r2SCAN meta-GGA predicts that tetragonal Pt₈Sc (I4/mmm, no. 139) has a number of 3d electrons per scandium atom in filled states of 1.8, an occupied Sc 3d band center relative to the Fermi level of -3.14 eV, a number of 5d electrons per platinum atom in filled states of 8.9 and an occupied Pt 5d band center relative to the Fermi level of -3.35 eV.

r2SCAN+U predicts that monoclinic Cr₂FeTlO₈ (C2/m, no. 12) has an atomic volume of 15.6 Å3/atom.

r2SCAN meta-GGA gives orthorhombic CrMo₂V₃ (Cmmm, no. 65) an average Bader volume per V atom of 11.7 Å³, an average Bader volume per Mo atom of 17.2 Å³ and an average Bader volume per Cr atom of 13.4 Å³.

HISS gives hexagonal americium(III) iodide (P6₃/m, no. 176) a net spin moment of 1.50 μB per atom.

r2SCAN meta-GGA predicts that tetragonal Pd₃Zr₂Ca (P4/mmm, no. 123) has an interband imaginary permittivity ε″ at 0.5 eV of 46, an interband imaginary permittivity ε″ at 0.75 eV of 38, an interband imaginary permittivity ε″ at 1 eV of 24, an interband imaginary permittivity ε″ at 1.25 eV of 17, an interband imaginary permittivity ε″ at 1.5 eV of 13 and an interband imaginary permittivity ε″ at 2 eV of 12.

r2SCAN meta-GGA gives tetragonal Pt₅CoP (P4/mmm, no. 123) a bulk modulus B_0 of 236 GPa.

RPA@r2SCAN gives ZnGeO3 (Amm2) an enthalpy of formation of -1.77 eV per atom.

r2SCAN meta-GGA gives InAlSbAs (Pmm2) an enthalpy of formation of -0.35 eV per atom.

r2SCAN+U+rVV10 predicts that rhombohedral VCa₃I₈ (R3̄m, no. 166) has a ΔE_hull of 18 meV atom⁻¹, a D_calc of 4.26 g/cm3 and an E_form (SOC) of -1.543 eV per atom.

phonons at Γ and the response to a field (r2SCAN+rVV10) gives sulvanite-type copper vanadium telluride a total (electronic + ionic) dielectric constant passed to AMSET of 11.4 and an effective phonon energy for polar optical scattering of 13 meV.

r2SCAN+rVV10 predicts that orthorhombic TiK₃Te₃ (Cmce, no. 64) has a net spin moment of 0.00 μB per atom.

r2SCAN meta-GGA predicts that orthorhombic ZnIr₂Sr₂ (Immm, no. 71) (remark: metallic, and in good metals electrons carry most of the heat) has a K/μ of 2.40, a v_l of 3.72 km s⁻¹, a transverse elastic wave velocity v_t of 1.93 km s⁻¹, an average sound speed v_avg of 2.16 km s⁻¹, a θ_Debye of 227 K and a minimum lattice thermal conductivity of 0.52 W/m·K.